{"compound": "RhSCl", "space_group": "P63mc", "method": "r2SCAN+D4", "unit cell volume [Å³]": 114.8, "number of formula units Z": 2}
{"compound": "Al₃Ni₄Si", "space_group": "R3, No. 146", "method": "DFT (r2SCAN)", "unit cell volume (hexagonal axes, 24 atoms) [Å³]": 282.0}
{"compound": "Sn₂HgMgO₆", "space_group": "R3, No. 146", "method": "MACE-MPA-0 (machine-learned potential)", "volume of the conventional unit cell (hexagonal axes, 30 atoms) [Å³]": 381.3, "volume per atom [Å³]": 12.71}
{"compound": "SnSi₃C", "space_group": "R3m, No. 160", "method": "PET-OMat-S (machine-learned potential)", "unit cell volume (hexagonal axes, Z = 6) [Å³]": 561.8}
{"compound": "V₄CN₃", "space_group": "Pm3̄m, No. 221", "method": "SCAN", "volume of the unit cell (Z = 1) [Å³]": 69.47}
{"compound": "C₄S₃Cl₄", "space_group": "P1̄, No. 2", "method": "r2SCAN+rVV10", "cell volume V (22 atoms) [Å³]": 447.9}
{"compound": "Cu₃SbTe₄", "space_group": "I4̄2m, No. 121", "method": "DFT (PBEsol)", "volume of the conventional unit cell [Å³]": 434.5, "number of atoms in the cell": 16}
{"compound": "TiWZn", "space_group": "P4/nmm", "method": "DFT (r2SCAN)", "unit cell volume [Å³]": 94.02, "number of atoms in the cell": 6}
{"compound": "BeGa2O4", "space_group": "Fd-3m", "method": "DFT (r2SCAN)", "unit cell volume [Å³]": 501.8, "number of atoms in the cell": 56}
{"compound": "Sc2SnO", "space_group": "R-3m", "method": "MS-PBEl", "unit cell volume (hexagonal axes) [Å³]": 204.6, "number of atoms in the cell": 12}
{"compound": "CuNa₄P₂", "space_group": "R3̄m, No. 166", "method": "MACE-MPA-0 (machine-learned potential)", "unit cell volume (hexagonal axes) [Å³]": 531.0, "number of formula units Z": 3}
{"compound": "CsKSnCl6", "space_group": "P4/nmm", "method": "DFT (PBEsol)", "cell volume V (18 atoms) [Å³]": 522.3, "volume per atom [Å³]": 29.02}
{"compound": "Cd₂PbSe₃", "space_group": "P3m1, No. 156", "method": "DFT (r2SCAN)", "unit cell volume [Å³]": 384.7, "number of formula units Z": 2, "volume per atom [Å³]": 32.06}
{"compound": "lead hydroxybromide", "space_group": "Pnma, No. 62", "method": "DFT (r2SCAN)", "cell volume V [Å³]": 308.5, "number of atoms in the cell": 16}
{"compound": "Au₈Ti", "space_group": "I4/mmm, No. 139", "method": "DFT (r2SCAN)", "cell volume V [Å³]": 313.6, "number of formula units Z": 2, "volume per atom [Å³]": 17.42}
{"compound": "Al₂Ca", "space_group": "R3̄m, No. 166", "method": "DFT (r2SCAN)", "unit cell volume (hexagonal axes) [Å³]": 223.6, "number of formula units Z": 3}
{"compound": "Al₆Pt₄Ba", "space_group": "P6̄m2, No. 187", "method": "DFT (r2SCAN)", "volume of the conventional unit cell (Z = 1) [Å³]": 193.1}
{"compound": "V6C2N", "space_group": "P-31m", "method": "r2SCAN+rVV10", "volume of the conventional unit cell [Å³]": 95.04, "number of atoms in the cell": 9, "volume per atom [Å³]": 10.56}
{"compound": "HfTa₃C₄", "space_group": "P4/mmm, No. 123", "method": "DFT (PBEsol)", "volume of the conventional unit cell [Å³]": 89.71, "number of atoms in the cell": 8}
{"compound": "ZnMn2GeO6", "space_group": "R3", "method": "DFT (r2SCAN)", "volume of the unit cell (hexagonal axes) [Å³]": 301.1, "number of formula units Z": 3}
{"compound": "C₄H₆Te₂", "space_group": "Fdd2, No. 43", "method": "rVV10", "cell volume [Å³]": 1442, "number of formula units Z": 8}
{"compound": "LiCe(BH4)3Cl", "space_group": "I-43m", "method": "DFT (r2SCAN)", "volume of the conventional unit cell [Å³]": 1616, "number of atoms in the cell": 144}
{"compound": "β-gallium(III) oxide", "method": "MACE-MPA-0+D3(BJ) (machine-learned potential)", "unit cell volume [Å³]": 214.4, "number of atoms in the cell": 20}
{"compound": "ZnCd₂MgO₄", "space_group": "P3m1, No. 156", "method": "DFT (PBEsol)", "volume of the conventional unit cell [Å³]": 111.9, "number of formula units Z": 1}